Calculated properties

Calculations on NiV₂S₄ (space group C2/m) with r2SCAN yield a magnetic moment per formula unit of 2.00 μB. With PBE, we obtain for NaBaNbO4 (space group I-4) a total magnetic moment of 0.00 μB per formula unit. With PBEsol, we obtain for Mn₃FeCo₂Ni₆ (space group Pmm2) (remark: another spin order may be lower) a net magnetic moment of 15.72 μB per formula unit. Calculations on Ca3SnTe4 (space group Pm-3m) with r2SCAN+rVV10 yield a magnetic moment of 0.00 μB/formula unit. Calculations on YZn(PO₄)(SO₄) (space group I4̄m2) with r2SCAN yield a total magnetic moment of 0.00 μB/formula unit. Calculations on BiNbO₅ (space group P1̄) with r2SCAN+rVV10 yield a total magnetic moment per formula unit of 0.20 μB. With PBEsol, we obtain for Fe7Co9 (space group I4/mmm) (remark: doubtful; another spin order may be lower) a total magnetic moment of 8.75 μB per formula unit. With r2SCAN+rVV10, we obtain for Th₃Ni₃As₄ (space group I4̄3d) a total magnetic moment of 0.00 μB per formula unit.